| crystal | space group | functional | electron density-of-states effective mass [mₑ] | effective conduction band density of states (300 K) [cm^-3] | energy offset of the second conduction band from the first [eV] | m_h* [mₑ] | valence-band density-of-states effective mass [mₑ] | effective valence band density of states (300 K) [cm^-3] |
|---|---|---|---|---|---|---|---|---|
| CuScTe2 | P3m1 | r2SCAN+rVV10 | 1.9 | 6.6e+19 | 1.10 | 0.37 | 1.1 | 3e+19 |
| half-Heusler HfNiPb | - | r²SCAN | 1.6 | 5.3e+19 | 1.79 | 0.62 | 2.0 | 7.2e+19 |